Computed values

Within r2SCAN+rVV10, Pm-3m ZrRu(100) on R-3m HgIn(01-12) is found to have a separation work of 3.10 J m-2, a shortest nearest-neighbour distance across the interface of 2.73 Å and a work function of ZrRu minus that of HgIn of 0.04 eV.
Within r2SCAN+rVV10, BaTiO3(100) [P4mm] grown on GaAs(100) [F-43m], lattice match 2 is found to have a separation work of 1.31 J m-2, a shortest nearest-neighbour distance across the interface of 1.87 Å and an interface dipole potential step ΔV of -0.124 eV.
ZnGa2O4(110) [Fd-3m] grown on GaAs(110) [F-43m] was studied in r2SCAN+rVV10, where its separation work equals 1.19 J m-2, its shortest nearest-neighbour distance across the interface equals 1.94 Å and its interface dipole potential step ΔV equals 0.139 eV.
In2Si2O7(110) [C2/m] grown on CaF2(111) [Fm-3m] was studied in r2SCAN+rVV10, where its separation work equals 1.06 J m-2, its shortest nearest-neighbour distance across the interface equals 2.14 Å and its interface dipole potential step ΔV equals 0.76 eV.